Calculated properties

Formula; Symmetry; Functional; Result
HfTa(PO4)3; R3c, No. 161; DFT (r2SCAN); "elastic stiffness C11 222 GPa; elastic stiffness C12 111 GPa; elastic stiffness C13 87.8 GPa; elastic stiffness C33 79.9 GPa; elastic stiffness C44 60.3 GPa; elastic stiffness C14 -15.6 GPa"
L21 CeCu2In; -; DFT (r2SCAN); "elastic stiffness C11 137 GPa; elastic stiffness C12 50.7 GPa; elastic stiffness C44 34.5 GPa"
MnTi3V2(PO4)6; R3, No. 146; r2SCAN+U; "elastic stiffness C11 223 GPa; elastic stiffness C12 101 GPa; elastic stiffness C13 86.0 GPa; elastic stiffness C33 176 GPa; elastic stiffness C44 64.6 GPa; elastic stiffness C14 -0.4 GPa"
Bi2GaAlO6; P21/c, No. 14; DFT (r2SCAN); "elastic stiffness C44 127 GPa; elastic stiffness C55 108 GPa; elastic stiffness C66 70.6 GPa; elastic stiffness C15 -0.2 GPa; elastic stiffness C25 -0.4 GPa; elastic stiffness C35 -1.6 GPa"
Ca3Cu2In3; C2/m, No. 12; DFT (r2SCAN); "elastic stiffness C44 29.0 GPa; elastic stiffness C55 16.0 GPa; elastic stiffness C66 42.2 GPa; elastic stiffness C15 1.3 GPa; elastic stiffness C25 -0.7 GPa; elastic stiffness C35 -2.4 GPa"
Pd2Cu7; P-31m, No. 162; DFT (r2SCAN); "elastic stiffness C11 258 GPa; elastic stiffness C12 132 GPa; elastic stiffness C13 111 GPa; elastic stiffness C33 281 GPa; elastic stiffness C44 50.3 GPa; elastic stiffness C15 27.1 GPa"
NbVO4; P2/c, No. 13; r2SCAN+U; "elastic stiffness C11 301 GPa; elastic stiffness C12 175 GPa; elastic stiffness C13 170 GPa; elastic stiffness C22 320 GPa; elastic stiffness C23 132 GPa; elastic stiffness C33 343 GPa"
Nd2Be2SiO7; P-421m; DFT (r2SCAN); "elastic stiffness C11 301 GPa; elastic stiffness C12 117 GPa; elastic stiffness C13 99.8 GPa; elastic stiffness C33 267 GPa; elastic stiffness C44 84.5 GPa; elastic stiffness C66 97.9 GPa"
La3ScSb2; Immm, No. 71; r2SCAN+rVV10; "elastic stiffness C11 69.5 GPa; elastic stiffness C12 42.6 GPa; elastic stiffness C13 30.8 GPa; elastic stiffness C22 94.5 GPa; elastic stiffness C23 52.3 GPa; elastic stiffness C33 97.2 GPa"
LaPt5Ge2; Immm; DFT (r2SCAN); "elastic stiffness C11 216 GPa; elastic stiffness C12 133 GPa; elastic stiffness C13 126 GPa; elastic stiffness C22 346 GPa; elastic stiffness C23 141 GPa; elastic stiffness C33 244 GPa"
La3RhAg; Cmcm; DFT (r2SCAN); "elastic stiffness C44 6.5 GPa; elastic stiffness C55 17.5 GPa; elastic stiffness C66 16.8 GPa"
CaAgO2; C2/m, No. 12; DFT (r2SCAN); "elastic stiffness C44 39.9 GPa; elastic stiffness C55 51.9 GPa; elastic stiffness C66 47.0 GPa; elastic stiffness C15 -0.1 GPa; elastic stiffness C25 10.1 GPa; elastic stiffness C35 1.9 GPa"
C6H4Ag2N4; P21/c; r2SCAN+rVV10; "elastic stiffness C11 312 GPa; elastic stiffness C12 55.1 GPa; elastic stiffness C13 54.0 GPa; elastic stiffness C22 27.9 GPa; elastic stiffness C23 21.5 GPa; elastic stiffness C33 33.9 GPa"
Ba6Pt2P; C2/m, No. 12; r2SCAN+rVV10; "elastic stiffness C44 6.8 GPa; elastic stiffness C55 9.5 GPa; elastic stiffness C66 7.3 GPa; elastic stiffness C15 1.7 GPa; elastic stiffness C25 2.2 GPa; elastic stiffness C35 5.9 GPa"
CaLa2Pd3; P4/mmm; DFT (r2SCAN); "elastic stiffness C11 103 GPa; elastic stiffness C12 47.8 GPa; elastic stiffness C13 43.1 GPa; elastic stiffness C33 98.2 GPa; elastic stiffness C44 15.5 GPa; elastic stiffness C66 16.4 GPa"
CuPdSe; C2/m, No. 12; DFT (r2SCAN); "elastic stiffness C44 19.0 GPa; elastic stiffness C55 30.3 GPa; elastic stiffness C66 40.6 GPa; elastic stiffness C15 -8.8 GPa; elastic stiffness C25 -1.6 GPa; elastic stiffness C35 0.0 GPa"